r²SCAN with HSE06 band edges gives a F_O center in MgCa₂BaSi₂O₈ (space group No. 147) (2d position, fractional coordinates 1/3, 2/3, 0.01, growth conditions that best promote this defect) a formation energy at the VBM for charge state +1 of -3.12 eV, a formation energy at the VBM for charge state 0 of 2.82 eV and a formation energy at the VBM for charge state -1 of 7.72 eV.
r²SCAN+rVV10 predicts that P63/mmc WS2(0001) on P-3m1 SnS2(0001) has an interfacial work of separation of 0.267 J m⁻², a shortest interatomic distance across the interface of 3.41 Å and an interfacial dipole energy of -0.0297 eV.
r²SCAN with HSE06 band edges predicts that interstitial Ca in α-CaAlF5 (space group C2/c) (in the growth that favours it most) (remark: further charges may be stable) has a formation energy at the VBM for charge state +2 of -9.88 eV, a formation energy at the VBM for charge state +1 of -2.04 eV and a formation energy at the VBM for charge state 0 of 6.90 eV.
r²SCAN predicts that ZnRh₂Mg₃Y₃ (space group No. 189) has a width of the hyperbolic region of 0.00 eV and an absorptive part ε_2 of the interband dielectric function averaged from 800 to 2500 nm of 43.